According to DFT-r2SCAN, CaRhGa2 (space group Cmcm) has a spectral width of the indefinite-permittivity range of 0.00 eV and a ⟨ε_2^inter⟩ (800–2500 nm) of 30.

According to DFT-r2SCAN, La3Mg3AuTl2 (space group No. 189) has a spectral width of the indefinite-permittivity range of 0.00 eV and a ⟨ε_2^inter⟩ (800–2500 nm) of 33.

At the DFT-r2SCAN level, Ti8C4O3 (space group No. 12) shows a spectral width of the indefinite-permittivity range of 0.00 eV and a ⟨ε_2^inter⟩ (800–2500 nm) of 37.

At the DFT-r2SCAN level, Y3RhIr2In2Ge (space group No. 38) shows a spectral width of the indefinite-permittivity range of 0.00 eV and a ⟨ε_2^inter⟩ (800–2500 nm) of 37.